Compound	Space group	System	Theory	C-site substitutional solution enthalpy of O [eV]	ΔH_sol(O on C site) at saturation [eV]	ΔV per O-for-C substitution [Å³]
HfTa2C2	Immm	dilute O solute	DFT (r2SCAN)	-3.48	2.34	-2.3
Nb2TiC2	C2/c	isolated O solute atom	DFT (r2SCAN)	-4.01	1.27	-2.5